First-principles data

Within Boltzmann equation in r²SCAN, rhombohedral CaN₂Zr (R3̄m, No. 166) is found to have a share of the lattice thermal conductivity that is tunnelling between modes at 300 K by the Boltzmann equation in r2SCAN of 2.05 %, a ratio of the best direction's lattice thermal conductivity to the worst's at 300 K by the Boltzmann equation in r2SCAN of 1.70, a lattice thermal conductivity in its worst direction at 300 K by the Boltzmann equation in r2SCAN of 8.65 W/(m K), a mean width of the phonons, as a share of their frequency, at 300 K by the Boltzmann equation in r2SCAN of 2.24 % and a mean lattice thermal conductivity in r2SCAN at 300 K of 12.68 W/(m K).
tetragonal CdSb₂Si (I4̄2d, No. 122) was studied in Boltzmann equation in r²SCAN+rVV10, where its share of the lattice thermal conductivity that is tunnelling between modes at 300 K by the Boltzmann equation in r2SCAN equals 2.00 %, its ratio of the best direction's lattice thermal conductivity to the worst's at 300 K by the Boltzmann equation in r2SCAN equals 1.10, its lattice thermal conductivity in its worst direction at 300 K by the Boltzmann equation in r2SCAN equals 5.54 W/(m K), its mean width of the phonons, as a share of their frequency, at 300 K by the Boltzmann equation in r2SCAN equals 1.00 % and its mean lattice thermal conductivity at 300 K by the Boltzmann equation in r2SCAN equals 5.89 W/(m K).
Within Boltzmann equation in r²SCAN, tetragonal Au₂S₂Sr (I4₁/amd, No. 141) is found to have a share of the lattice thermal conductivity that is tunnelling between modes at 300 K by the Boltzmann equation in r2SCAN of 7.72 %, a ratio of the lattice thermal conductivity in r2SCAN at 300 K in the best direction to that in the worst of 1.4, a lattice thermal conductivity in r2SCAN at 300 K in the worst direction of 1.37 W/(m K), a mean width of the phonons, as a share of their frequency, in r2SCAN at 300 K of 2.7 % and a mean lattice thermal conductivity at 300 K by the Boltzmann equation in r2SCAN of 1.73 W/(m K).
MgHgS2 (P-4m2) was studied in Boltzmann equation in r²SCAN, where its share of the lattice thermal conductivity that is tunnelling between modes at 300 K by the Boltzmann equation in r2SCAN equals 4.06 %, its ratio of the best direction's lattice thermal conductivity to the worst's at 300 K by the Boltzmann equation in r2SCAN equals 2.21, its lattice thermal conductivity in its worst direction at 300 K by the Boltzmann equation in r2SCAN equals 1.39 W/(m K), its mean width of the phonons, as a share of their frequency, at 300 K by the Boltzmann equation in r2SCAN equals 4.11 % and its mean lattice thermal conductivity at 300 K by the Boltzmann equation in r2SCAN equals 2.51 W/(m K).
β-lutetium borate was studied in Boltzmann equation in r²SCAN, where its share of the lattice thermal conductivity that is tunnelling between modes at 300 K by the Boltzmann equation in r2SCAN equals 2.55 %, its ratio of the best direction's lattice thermal conductivity to the worst's at 300 K by the Boltzmann equation in r2SCAN equals 1.09, its lattice thermal conductivity in its worst direction at 300 K by the Boltzmann equation in r2SCAN equals 8.61 W/(m K), its mean width of the phonons, as a share of their frequency, in r2SCAN at 300 K equals 1.7 % and its mean lattice thermal conductivity in r2SCAN at 300 K equals 8.87 W/(m K).
trigonal Pt₂Se₃Tl (P3̄m1, No. 164) was studied in Boltzmann equation in r²SCAN+rVV10, where its share of the lattice thermal conductivity that is tunnelling between modes at 300 K by the Boltzmann equation in r2SCAN equals 3.30 %, its ratio of the best direction's lattice thermal conductivity to the worst's at 300 K by the Boltzmann equation in r2SCAN equals 5.74, its lattice thermal conductivity in its worst direction at 300 K by the Boltzmann equation in r2SCAN equals 0.74 W/(m K), its mean width of the phonons, as a share of their frequency, at 300 K by the Boltzmann equation in r2SCAN equals 0.90 % and its mean lattice thermal conductivity at 300 K by the Boltzmann equation in r2SCAN equals 3.07 W/(m K).
tetragonal CuGaMg₂Se₄ (I4̄2m, No. 121) was studied in Boltzmann equation in r²SCAN, where its share of the lattice thermal conductivity that is tunnelling between modes at 300 K by the Boltzmann equation in r2SCAN equals 2.07 %, its ratio of the best direction's lattice thermal conductivity to the worst's at 300 K by the Boltzmann equation in r2SCAN equals 1.08, its lattice thermal conductivity in its worst direction at 300 K by the Boltzmann equation in r2SCAN equals 5.49 W/(m K), its mean width of the phonons, as a share of their frequency, at 300 K by the Boltzmann equation in r2SCAN equals 1.61 % and its mean lattice thermal conductivity at 300 K by the Boltzmann equation in r2SCAN equals 5.77 W/(m K).
Within Boltzmann equation in r²SCAN, CuZn2AlTe4 (I-42m) is found to have a share of the lattice thermal conductivity that is tunnelling between modes at 300 K by the Boltzmann equation in r2SCAN of 0.90 %, a ratio of the best direction's lattice thermal conductivity to the worst's at 300 K by the Boltzmann equation in r2SCAN of 1.01, a lattice thermal conductivity in its worst direction at 300 K by the Boltzmann equation in r2SCAN of 11.20 W/(m K), a mean width of the phonons, as a share of their frequency, at 300 K by the Boltzmann equation in r2SCAN of 1.03 %, a mean lattice thermal conductivity at 300 K by the Boltzmann equation in r2SCAN of 11.28 W/(m K) and a mean lattice thermal conductivity in r2SCAN at 300 K in grains of 20 nm of 2.16 W/(m K).
monoclinic AlGe₂K₃Na₂S₈ (C2, No. 5) was studied in Boltzmann equation in r²SCAN, where its share of the lattice thermal conductivity that is tunnelling between modes at 300 K by the Boltzmann equation in r2SCAN equals 33.91 %, its ratio of the best direction's lattice thermal conductivity to the worst's at 300 K by the Boltzmann equation in r2SCAN equals 2.72, its lattice thermal conductivity in its worst direction at 300 K by the Boltzmann equation in r2SCAN equals 0.45 W/(m K), its mean width of the phonons, as a share of their frequency, at 300 K by the Boltzmann equation in r2SCAN equals 5.89 % and its mean lattice thermal conductivity in r2SCAN at 300 K equals 0.73 W/(m K).
Within Boltzmann equation in r²SCAN+rVV10, HgGa4Sb4Te (R3m) is found to have a share of the lattice thermal conductivity that is tunnelling between modes at 300 K by the Boltzmann equation in r2SCAN of 3.30 % and a mean width of the phonons, as a share of their frequency, at 300 K by the Boltzmann equation in r2SCAN of 2.97 %.
Within Boltzmann equation in r²SCAN, orthorhombic O₆Pd₃Sr (Cmmm, No. 65) is found to have a share of the lattice thermal conductivity that is tunnelling between modes at 300 K by the Boltzmann equation in r2SCAN of 0.51 % and a mean width of the phonons, as a share of their frequency, in r2SCAN at 300 K of 0.6 %.
Within Boltzmann equation in r²SCAN, triclinic Hg₄K₃RbSb₄Se₂Te₁₀ (P1, No. 1) is found to have a share of the lattice thermal conductivity that is tunnelling between modes at 300 K by the Boltzmann equation in r2SCAN of 39.00 %, a ratio of the best direction's lattice thermal conductivity to the worst's at 300 K by the Boltzmann equation in r2SCAN of 1.94, a lattice thermal conductivity in its worst direction at 300 K by the Boltzmann equation in r2SCAN of 0.17 W/(m K), a mean width of the phonons, as a share of their frequency, at 300 K by the Boltzmann equation in r2SCAN of 7.20 % and a mean lattice thermal conductivity in r2SCAN at 300 K of 0.26 W/(m K).
In2SnO5 (I41/amd) was studied in Boltzmann equation in r²SCAN, where its share of the lattice thermal conductivity that is tunnelling between modes at 300 K by the Boltzmann equation in r2SCAN equals 22.44 %, its ratio of the best direction's lattice thermal conductivity to the worst's at 300 K by the Boltzmann equation in r2SCAN equals 2.52, its lattice thermal conductivity in its worst direction at 300 K by the Boltzmann equation in r2SCAN equals 1.23 W/(m K), its mean width of the phonons, as a share of their frequency, at 300 K by the Boltzmann equation in r2SCAN equals 6.52 % and its mean lattice thermal conductivity in r2SCAN at 300 K equals 2.47 W/(m K).
Within Boltzmann equation in r²SCAN+rVV10, HgBeTe2 (I-42d) is found to have a share of the lattice thermal conductivity that is tunnelling between modes at 300 K by the Boltzmann equation in r2SCAN of 5.22 %, a ratio of the best direction's lattice thermal conductivity to the worst's at 300 K by the Boltzmann equation in r2SCAN of 1.12, a lattice thermal conductivity in its worst direction at 300 K by the Boltzmann equation in r2SCAN of 1.57 W/(m K), a mean width of the phonons, as a share of their frequency, at 300 K by the Boltzmann equation in r2SCAN of 2.41 % and a mean lattice thermal conductivity at 300 K by the Boltzmann equation in r2SCAN of 1.69 W/(m K).
Within Boltzmann equation in r²SCAN, orthorhombic BaCuDyTe₃ (Cmcm, No. 63) is found to have a share of the lattice thermal conductivity that is tunnelling between modes at 300 K by the Boltzmann equation in r2SCAN of 10.01 %, a ratio of the best direction's lattice thermal conductivity to the worst's at 300 K by the Boltzmann equation in r2SCAN of 2.48, a lattice thermal conductivity in its worst direction at 300 K by the Boltzmann equation in r2SCAN of 0.81 W/(m K), a mean width of the phonons, as a share of their frequency, at 300 K by the Boltzmann equation in r2SCAN of 2.94 % and a mean lattice thermal conductivity in r2SCAN at 300 K of 1.3 W/(m K).
Al6Sb4Te3 (Cc) was studied in Boltzmann equation in r²SCAN+rVV10, where its share of the lattice thermal conductivity that is tunnelling between modes at 300 K by the Boltzmann equation in r2SCAN equals 1.83 %, its ratio of the lattice thermal conductivity in r2SCAN with dispersion forces at 300 K in the best direction to that in the worst equals 2.2, its lattice thermal conductivity in r2SCAN with dispersion forces at 300 K in the worst direction equals 4.05 W/(m K), its mean width of the phonons, as a share of their frequency, in r2SCAN with dispersion forces at 300 K equals 0.4 % and its mean lattice thermal conductivity at 300 K by the Boltzmann equation in r2SCAN equals 6.77 W/(m K).